Calculated properties

When Mg$_{8}$V$_{5}$O$_{16}$ (Cm) is calculated with r2SCAN+U (remark: the magnetic order is undecided), the net magnetic moment is 5.00 μB per formula unit.
When scacchite (MnCl2) (R-3m) is calculated with revTPSS (remark: in its own antiferromagnetic order), the net magnetic moment is 0.00 μB per formula unit.